La₂Mg₄NiCu (space group #38) by DFT (r2SCAN) → unscreened Drude ħω_p 2.95 eV, lowest bare plasma energy over all polarisations 2.31 eV, energy of the lowest-lying plasmon 11.43 eV, plasmonic figure of merit −ε′/ε″ at 633 nm 0.37, solar absorptance of an opaque sample 37 %, luminous transmittance of a 10 nm thick film 22 %
CaMgZn (space group #14) by DFT (r2SCAN) → unscreened Drude ħω_p 3.98 eV, lowest bare plasma energy over all polarisations 3.26 eV, energy of the lowest-lying plasmon 10.64 eV, plasmonic figure of merit −ε′/ε″ at 633 nm 1.7, solar absorptance of an opaque sample 23 %, luminous transmittance of a 10 nm thick film 39 %
FeNi₃ (space group #187) by DFT (r2SCAN) → unscreened Drude ħω_p 6.58 eV, lowest bare plasma energy over all polarisations 5.57 eV, energy of the lowest-lying plasmon 9.83 eV, plasmonic figure of merit −ε′/ε″ at 633 nm 0.56, solar absorptance of an opaque sample 30 %, luminous transmittance of a 10 nm thick film 19 %
TiNb₂Sn (space group #131) by DFT (r2SCAN) → unscreened Drude ħω_p 3.51 eV, lowest bare plasma energy over all polarisations 3.46 eV, energy of the lowest-lying plasmon 18.45 eV, plasmonic figure of merit −ε′/ε″ at 633 nm 0.10, solar absorptance of an opaque sample 40 %, luminous transmittance of a 10 nm thick film 21 %
Y₂Zn₂Ga₃ (space group #63) by DFT (r2SCAN) → unscreened Drude ħω_p 3.15 eV, lowest bare plasma energy over all polarisations 2.36 eV, energy of the lowest-lying plasmon 13.96 eV, solar absorptance of an opaque sample 44 %, luminous transmittance of a 10 nm thick film 16 %, width of the photon-energy range with hyperbolic dispersion 0.00 eV
Pt₅Ge (space group #12) by DFT (r2SCAN) → unscreened Drude ħω_p 3.18 eV, lowest bare plasma energy over all polarisations 2.92 eV, plasmonic figure of merit −ε′/ε″ at 633 nm 0.37, solar absorptance of an opaque sample 33 %, luminous transmittance of a 10 nm thick film 20 %, mean imaginary dielectric constant ε₂ due to interband transitions at wavelengths of 800 to 2500 nm 64
ordered Hf₀.₅Zr₁.₅CSb (space group #156) by DFT (r2SCAN) → unscreened Drude ħω_p 4.85 eV, lowest bare plasma energy over all polarisations 3.84 eV, energy of the lowest-lying plasmon 18.37 eV, plasmonic figure of merit −ε′/ε″ at 633 nm 0.29, solar absorptance of an opaque sample 43 %, luminous transmittance of a 10 nm thick film 33 %
YIr2Ga2 (space group I4/mmm) by DFT (r2SCAN) → unscreened Drude ħω_p 5.56 eV, lowest bare plasma energy over all polarisations 5.31 eV, energy of the lowest-lying plasmon 14.83 eV, plasmonic figure of merit −ε′/ε″ at 633 nm 0.09, solar absorptance of an opaque sample 38 %, luminous transmittance of a 10 nm thick film 23 %